Simulation summary

Crystal, Symmetry, Method, Result
Cu₄Pd₇Cr, C2/m, DFT (r2SCAN), unit cell volume 331.7 Å³; number of formula units Z 2
Y2Ni7, R-3m, DFT (r2SCAN), unit-cell volume (hexagonal axes) 745.7 Å³; number of atoms in the cell 54
MoTi₂Ge₂, P4/mbm, HSEsol, unit-cell volume (10 atoms) 150.2 Å³; volume per atom 15.02 Å³
PdNb₈, I4/mmm, MACE-MPA-0 (machine-learned potential), cell volume V 321.4 Å³; number of atoms in the cell 18
AgNa₃Te₂, Ibam, r2SCAN+rVV10, unit cell volume (Z = 4) 700.6 Å³; volume per atom 29.19 Å³
LaInTe₂, R3m, DFT (r2SCAN), "cell volume (hexagonal axes, 12 atoms) 458.5 Å³"
RuZr₂Mg₃, P4/mmm, PET-OMat-S (machine-learned potential), unit cell volume (6 atoms) 125.8 Å³
NbY₂O₅, P1̄, DFT (r2SCAN), volume of the conventional unit cell 636.5 Å³; number of atoms in the cell 48; volume per atom 13.26 Å³
Cr₂KSbO₆, P6₃22, DFT (r2SCAN), unit-cell volume (Z = 2) 287.6 Å³; volume per atom 14.38 Å³
Hg3GeTe5, C2221, r2SCAN+rVV10, cell volume 1229 Å³; number of formula units Z 4; volume per atom 34.13 Å³
AlNi₃, Fm3̄m, EAM (force field), cell volume (16 atoms) 170.3 Å³
Co₂O₃, R3̄c, r2SCAN+rVV10, "volume of the unit cell (hexagonal axes, Z = 6) 250.5 Å³"